| Formula | Space group | System | Functional | Result |
|---|---|---|---|---|
| SrCu3Si | Imma | - | DFT (r2SCAN) | E above hull 63 meV atom⁻¹; E_coh per atom 3.82 eV atom⁻¹; N(E_F) 0.32 per eV per atom; band value of the electronic specific heat coefficient 3.75 mJ/(mol K²); mass per unit volume 5.65 g cm⁻³ |
| TiCoNi₂ | P4/mmm | under biaxial strain of -2% in the (001) plane | PBEsol+DMFT | γ_el 20.644 mJ/(mol K²) |
| Gd₂Pd₂O₅ | P4₂/m | - | DFT (r2SCAN) | heat capacity at constant volume (50 K) 35.1 J/(mol K); heat capacity at constant volume (100 K) 83.7 J/(mol K); heat capacity at constant volume (200 K) 147.6 J/(mol K); heat capacity at constant volume (298 K) 180.0 J/(mol K); heat capacity at constant volume (600 K) 211.5 J/(mol K); heat capacity at constant volume (1000 K) 219.6 J/(mol K) |
| LaRh2As2 | I4/mmm | - | DFT (r2SCAN) | E above hull 77 meV atom⁻¹; E_coh per atom 5.10 eV atom⁻¹; N(E_F) 0.90 per eV per atom; band value of the electronic specific heat coefficient 10.60 mJ/(mol K²); mass per unit volume 8.60 g cm⁻³ |
| YMn2Ge2 | I4/mmm | - | DFT (r2SCAN) | heat capacity at constant volume (50 K) 34.5 J/(mol K); heat capacity at constant volume (100 K) 79.0 J/(mol K); heat capacity at constant volume (200 K) 109.5 J/(mol K); heat capacity at constant volume (298 K) 117.5 J/(mol K); heat capacity at constant volume (600 K) 123.0 J/(mol K); heat capacity at constant volume (1000 K) 124.0 J/(mol K) |
| LaPd₄B | P6/mmm | - | DFT (r2SCAN) | E above hull 0.0 meV atom⁻¹; E_coh per atom 5.09 eV atom⁻¹; N(E_F) 0.30 per eV per atom; band value of the electronic specific heat coefficient 4.26 mJ/(mol K²); mass per unit volume 9.62 g cm⁻³ |
| CaHf₃N₄ | P6₃/mmc | - | DFT (r2SCAN) | E above hull 25 meV atom⁻¹; E_coh per atom 6.89 eV atom⁻¹; N(E_F) 0.19 per eV per atom; band value of the electronic specific heat coefficient 3.60 mJ/(mol K²); mass per unit volume 10.71 g cm⁻³; formation energy per atom including spin-orbit coupling -1.846 eV atom⁻¹ |
| CoPtSi | P4/nmm | - | PBEsol+DMFT | γ_el 7.728 mJ/(mol K²) |
| FeZn₆ | Fm3̄m | under biaxial strain of +2% in the (111) plane | PBEsol+DMFT | γ_el 14.637 mJ/(mol K²) |
| Ca₂Ag₃ZnAl₄ | P4̄m2 | - | DFT (r2SCAN) | E above hull 56 meV atom⁻¹; E_coh per atom 3.11 eV atom⁻¹; N(E_F) 0.40 per eV per atom; band value of the electronic specific heat coefficient 9.5 mJ/(mol K²); mass per unit volume 4.71 g cm⁻³ |
| TiF | R3̄m | - | r²SCAN+rVV10 | E above hull 0.0 meV atom⁻¹; E_coh per atom 5.42 eV atom⁻¹; N(E_F) 0.26 per eV per atom; band value of the electronic specific heat coefficient 1.22 mJ/(mol K²); mass per unit volume 4.29 g cm⁻³ |
| Tm₃Ni₇B₂ | P6₃/mmc | - | DFT (r2SCAN) | E above hull 0.0 meV atom⁻¹; N(E_F) 0.46 per eV per atom; band value of the electronic specific heat coefficient 12.8 mJ/(mol K²); mass per unit volume 10.27 g cm⁻³ |
| Ni2Cu6Au | R-3m | - | DFT (r2SCAN) | E above hull 120 meV atom⁻¹; E_coh per atom 3.91 eV atom⁻¹; N(E_F) 0.41 per eV per atom; band value of the electronic specific heat coefficient 8.73 mJ/(mol K²); mass per unit volume 10.66 g cm⁻³; formation energy per atom including spin-orbit coupling 0.095 eV atom⁻¹ |
| CoNi₃Cu₈ | P3̄m1 | - | PBEsol+DMFT | γ_el 74.78 mJ/(mol K²) |
| RhCo | P4/mmm | - | PBEsol+DMFT | γ_el 27.26 mJ/(mol K²) |
| RhSn₂ | I4/mcm | - | PBEsol+DMFT | γ_el 2.850 mJ/(mol K²) |